Simulation summary

Calculations on ZnCdNbN3 (space group No. 8) with DFT-PBEsol yield a directional harmonic mean hole mass ⟨1/m_h*⟩⁻¹ of 1.459 m_0 and a median ħω of optical transitions of 5.156 eV. Calculations on OCl2 (space group I41/amd) (at 0.5 GPa) with vdW-DF2 yield a directional harmonic mean hole mass ⟨1/m_h*⟩⁻¹ of 1.772 m_0. Calculations on YRhH6 (space group No. 166) with MS2 yield a directional harmonic mean hole mass ⟨1/m_h*⟩⁻¹ of 0.296 m_0. With r2SCAN-L, we obtain for barium hexafluoronickelate(IV) (space group No. 166) (ε_biax = +1.5% in the (0001) plane) a directional harmonic mean hole mass ⟨1/m_h*⟩⁻¹ of 5.194 m_0, a strain energy per atom of 1.163 meV per atom and an average in-plane stress (tensile positive) of 1.697 GPa.